DFT results

Within DFT (r2SCAN), Tl3RuO7 (space group Pbam) is found to have a states at Fermi level with spin-orbit coupling of 0.06 per eV per atom.

Zr5Ir2Bi2 (space group Cmce) was studied in DFT (r2SCAN), where its states at Fermi level with spin-orbit coupling equals 0.71 per eV per atom.

IrPt3 (space group R-3m) was studied in DFT (r2SCAN), where its states at Fermi level with spin-orbit coupling equals 1.46 per eV per atom and its cohesive energy with spin-orbit coupling equals 5.42 eV/atom.

Li4Ag4Au (space group I4/mmm) was studied in DFT (r2SCAN), where its states at Fermi level with spin-orbit coupling equals 0.20 per eV per atom.

Sc5Sn3As (space group P63/mcm) was studied in DFT (r2SCAN), where its states at Fermi level with spin-orbit coupling equals 0.33 per eV per atom.

EuNp4N5 (space group R-3m) was studied in DFT (r2SCAN), where its states at Fermi level with spin-orbit coupling equals 0.85 per eV per atom.

La4Sb3Te (space group I4/mmm) was studied in r2SCAN+rVV10, where its states at Fermi level with spin-orbit coupling equals 0.29 per eV per atom.

Within DFT (r2SCAN), Hf4InC2Te (space group P-6m2) is found to have a states at Fermi level with spin-orbit coupling of 0.16 per eV per atom.

NiRhIr4 (space group P4/mmm) was studied in DFT (r2SCAN), where its states at Fermi level with spin-orbit coupling equals 0.95 per eV per atom and its cohesive energy with spin-orbit coupling equals 5.90 eV/atom.

BaIrGa2 (space group Cmcm) was studied in DFT (r2SCAN), where its states at Fermi level with spin-orbit coupling equals 0.48 per eV per atom.

Within DFT (r2SCAN), V4W2Ga3C3 (space group C2/c) is found to have a states at Fermi level with spin-orbit coupling of 0.48 per eV per atom.

Within DFT (r2SCAN), La2YPt4Ga3 (space group P-4m2) is found to have a states at Fermi level with spin-orbit coupling of 0.58 per eV per atom.

Sn3SbTe2 (space group I4mm) was studied in r2SCAN+rVV10, where its states at Fermi level with spin-orbit coupling equals 0.33 per eV per atom.

Within DFT (r2SCAN), SrRu2Sn2B (space group P4/mmm) is found to have a states at Fermi level with spin-orbit coupling of 0.33 per eV per atom.

Within DFT (r2SCAN), LaMgAuGe2 (space group I-4m2) is found to have a states at Fermi level with spin-orbit coupling of 0.49 per eV per atom.

Within DFT (r2SCAN), Mg3ZnSn3 (space group Cmmm) is found to have a states at Fermi level with spin-orbit coupling of 0.36 per eV per atom.

Within DFT (r2SCAN), HfMoAl (space group Amm2) is found to have a states at Fermi level with spin-orbit coupling of 0.76 per eV per atom.

Within DFT (r2SCAN), AuSn (space group P2_1/m) is found to have a states at Fermi level with spin-orbit coupling of 0.41 per eV per atom.

Within DFT (r2SCAN), Y3Au2Ga7 (space group Cmmm) is found to have a states at Fermi level with spin-orbit coupling of 0.40 per eV per atom.

Pd5PtCu6 (space group Cmmm) was studied in DFT (r2SCAN), where its states at Fermi level with spin-orbit coupling equals 0.64 per eV per atom.

Within DFT (r2SCAN), TiNbCu2Sn4 (space group P4mm) is found to have a states at Fermi level with spin-orbit coupling of 0.30 per eV per atom.

Within DFT (r2SCAN), CrIrAl2 (space group Fm-3m) is found to have a states at Fermi level with spin-orbit coupling of 0.32 per eV per atom and a cohesive energy with spin-orbit coupling of 4.95 eV/atom.

Y3RuIn3Sn2 (space group P-62m) was studied in DFT (r2SCAN), where its states at Fermi level with spin-orbit coupling equals 0.24 per eV per atom.

LiLuSn (space group P63mc) was studied in DFT (r2SCAN), where its states at Fermi level with spin-orbit coupling equals 0.17 per eV per atom.